Calculated properties

Within HSE06+D3, CeB₄ (cerium boride) (P4/mbm) is found to have a net spin moment of 0.2 μB/atom. Within r2SCAN+rVV10, PdIn2Se4 (I4/m) is found to have a net spin moment of 0.0 μB/atom. TlFe(CO3)2 (R-3) was studied in r2SCAN+U, where its net spin moment equals 0.0 μB/atom. Within r2SCAN+rVV10, NiCo₃S₄ (nickel cobalt sulfide) (P-3m1) is found to have a net spin moment of 0.0 μB/atom. Within r2SCAN, VRhP (vanadium rhodium phosphide) (Pnma) is found to have a net spin moment of 0.0 μB/atom. Within r2SCAN+U, Sr2LaCuNi2Te2O12 (P21) is found to have a net spin moment of 0.0 μB/atom. Within r2SCAN+rVV10, Cs₃PaNp₂Se₆ (cesium protactinium neptunium selenide) (C2/m) is found to have a net spin moment of 0.0 μB/atom. Lu₂Co₃Si₅ (lutetium cobalt silicide) (C2/c) was studied in r2SCAN (remark: the magnetic order is undecided), where its net spin moment equals 0.0 μB/atom. Within PBEsol, zeta-Fe₂N is found to have a net spin moment of 0.0 μB/atom. Measurements on Fe2N (Pbcn) find a saturation moment per atom of 0.033 μB (ζ). SiAs₄S₇ (P-3m1) was studied in HSE06+D3, where its net spin moment equals 0.0 μB/atom. Within r2SCAN, Ti2CrGa (P4/mmm) is found to have a net spin moment of 0.0 μB/atom. Within r2SCAN, L11 PtAg (R-3m) is found to have a net spin moment of 0.0 μB/atom.